Compound	Symmetry	Case	Functional	Remark	Result
La-Ir-Pt-Ga compound LaIrPtGa₂	P4/nmm	Mössbauer signal from 193Ir nuclei	r²SCAN	-	isomer shift against Ir metal (Ir) -0.06 mm/s
Ca₂Bi₁₀O₁₇ (calcium bismuth oxide)	P1	Siᵢ	the study of a defect (r2SCAN+rVV10, against HSE06's band edges)	-	interstitial's formation energy in mid-gap, from its element -4.01 eV
SnGeS₃	P2₁/c	Sᵢ	r2SCAN+rVV10 with HSE06 band edges	-	transition level above valence band (+2/0) 0.32 eV; transition level below conduction band (+2/0) 1.84 eV; transition level above valence band (0/-2) 0.85 eV; transition level below conduction band (0/-2) 1.32 eV
P6₃/mmc MoS₂(0001) with a P3̄m1 CaMg₂Bi₂(0001) overlayer	-	-	r2SCAN+rVV10	-	work of separation 0.458 J/m²; shortest distance across 2.71 Å
Cs₃RbAuCl₃ (cesium rubidium gold chloride)	Pm3̄m	temperature: 600, bands: hse06, doping: 21	r2SCAN's bands fitted to HSE06's (without spin-orbit coupling)	-	band gap of the bands used, in HSE06, negative for an overlap 3.48 eV
Ti2GaC MAX phase	P63/mmc	temperature: 300	Boltzmann equation in r2SCAN	without scattering by electrons; metallic, and in good metals electrons carry most of the heat; the lattice part leaves out scattering by electrons, so may be too high	mean lattice thermal conductivity at 300 K by the Boltzmann equation in r2SCAN 15.98 W/(m K); lattice thermal conductivity in its worst direction at 300 K by the Boltzmann equation in r2SCAN 13.02 W/(m K); ratio of the best direction's lattice thermal conductivity to the worst's at 300 K by the Boltzmann equation in r2SCAN 1.34
Nb-Co-Ga compound NbCo₆Ga₅	Cmmm	-	r²SCAN	-	log moment slope with log volume 2.13; hydrostatic bulk modulus 179 GPa
RhVO₄ (rhodium vanadium oxide)	Cmcm	-	HSE06	-	calculated band gap 2.1 eV